TaCo$_{3}$ (I4/mmm, tetragonal) by r²SCAN => interband ε2 (0.5 eV) 39, interband ε2 (0.75 eV) 44, interband ε2 (1 eV) 36, interband ε2 (1.25 eV) 33, interband ε2 (1.5 eV) 31, interband ε2 (2 eV) 31
Ca2RhIr3Si4 (P-4m2) by r²SCAN => interband ε2 (3 eV) 9.9, interband ε2 (5 eV) 5.5
YScAu2Si2 (P3m1) by r²SCAN => interband ε2 (3 eV) 14, interband ε2 (5 eV) 9.6
WNi$_{2}$Ir$_{2}$ (C2/m, monoclinic) by r²SCAN => interband ε2 (0.5 eV) 105, interband ε2 (0.75 eV) 60, interband ε2 (1 eV) 44, interband ε2 (1.25 eV) 38, interband ε2 (1.5 eV) 37, interband ε2 (2 eV) 34
YCo2P2 (P-3m1) by r²SCAN => interband ε2 (0.5 eV) 29, interband ε2 (0.75 eV) 23, interband ε2 (1 eV) 21, interband ε2 (1.25 eV) 14, interband ε2 (1.5 eV) 18, interband ε2 (2 eV) 14
PdRhTe$_{4}$ (P2/m, monoclinic) by r2SCAN+rVV10 => interband ε2 (3 eV) 10, interband ε2 (5 eV) 3.6
Sr$_{3}$PtCu (P2$_{1}$/m, monoclinic) by r²SCAN => interband ε2 (0.5 eV) 34, interband ε2 (0.75 eV) 22, interband ε2 (1 eV) 19, interband ε2 (1.25 eV) 16, interband ε2 (1.5 eV) 11, interband ε2 (2 eV) 10
LaNiAuGe2 (I-4m2) by r²SCAN => interband ε2 (3 eV) 10, interband ε2 (5 eV) 9.7